With HSE06 + SOC, we obtain for holes in rhombohedral Bi$_{2}$GeSe$_{4}$ [R$\bar{3}$m, #166] a Seebeck coefficient at 900 K (doping 1e+18 per cm³) of 63 μV/K, a Seebeck coefficient at 900 K (doping 1e+19 per cm³) of 323 μV/K, a Seebeck coefficient at 900 K (doping 1e+20 per cm³) of 300 μV/K and a Seebeck coefficient at 900 K (doping 1e+21 per cm³) of 144 μV/K.
Calculations on holes in cubic Sr$_{4}$Al$_{6}$O$_{12}$Se [I$\bar{4}$3m, #217] with HSE06 + SOC (remark: The holes are so heavy that they may hop rather than move in bands, which the calculation assumes) yield a Seebeck coefficient at 900 K (doping 1e+18 per cm³) of 793 μV/K, a Seebeck coefficient at 900 K (doping 1e+19 per cm³) of 595 μV/K, a Seebeck coefficient at 900 K (doping 1e+20 per cm³) of 395 μV/K and a Seebeck coefficient at 900 K (doping 1e+21 per cm³) of 189 μV/K.
With HSE06 + SOC, we obtain for electrons in Bi2GeS4 [R-3m] a Seebeck coefficient at 900 K (doping 1e+18 per cm³) of -189 μV/K, a Seebeck coefficient at 900 K (doping 1e+19 per cm³) of -313 μV/K and a Seebeck coefficient at 900 K (doping 1e+20 per cm³) of -152 μV/K.
Calculations on electron transport in cubic CdSc$_{2}$S$_{4}$ [Fd$\bar{3}$m, #227] with r²SCAN + SOC yield a Seebeck coefficient at 900 K (doping 1e+18 per cm³) of -497 μV/K, a Seebeck coefficient at 900 K (doping 1e+19 per cm³) of -302 μV/K and a Seebeck coefficient at 900 K (doping 1e+20 per cm³) of -134 μV/K.
With HSE06 + SOC, we obtain for electrons in PbTi(PO4)2 [C2/c] a Seebeck coefficient at 900 K (doping 1e+18 per cm³) of -807 μV/K, a Seebeck coefficient at 900 K (doping 1e+19 per cm³) of -608 μV/K, a Seebeck coefficient at 900 K (doping 1e+20 per cm³) of -410 μV/K and a Seebeck coefficient at 900 K (doping 1e+21 per cm³) of -211 μV/K.
Calculations on electron transport in monoclinic KHCO$_{3}$ (potassium bicarbonate) [P2$_{1}$/c, #14] with r²SCAN + SOC yield a Seebeck coefficient at 900 K (doping 1e+18 per cm³) of -662 μV/K, a Seebeck coefficient at 900 K (doping 1e+19 per cm³) of -464 μV/K, a Seebeck coefficient at 900 K (doping 1e+20 per cm³) of -273 μV/K and a Seebeck coefficient at 900 K (doping 1e+21 per cm³) of -130 μV/K.
Calculations on holes in tetragonal Sr$_{4}$BiAsO [I4mm, #107] with HSE06 + SOC yield a Seebeck coefficient at 900 K (doping 1e+18 per cm³) of 561 μV/K, a Seebeck coefficient at 900 K (doping 1e+19 per cm³) of 364 μV/K, a Seebeck coefficient at 900 K (doping 1e+20 per cm³) of 177 μV/K and a Seebeck coefficient at 900 K (doping 1e+21 per cm³) of 69 μV/K.
Calculations on holes in B1 hafnium carbide with r²SCAN + SOC (remark: The undoped crystal's own electrons and holes change the coefficient by 10 μV/K or more up to 10²¹ per cm³ at 300 K, up to 10²¹ at 600 K and up to 10²¹ at 900 K, and the second set's often at heavier doping and lower temperature too. Those values, of which some even have their sign reversed, hang on the overlap, and on giving electrons and holes the same relaxation time. r2SCAN can close a real gap. HSE06 gives these bands no gap) yield a Seebeck coefficient at 900 K (doping 1e+18 per cm³) of -24 μV/K, a Seebeck coefficient at 900 K (doping 1e+19 per cm³) of -24 μV/K, a Seebeck coefficient at 900 K (doping 1e+20 per cm³) of -23 μV/K and a Seebeck coefficient at 900 K (doping 1e+21 per cm³) of -12 μV/K.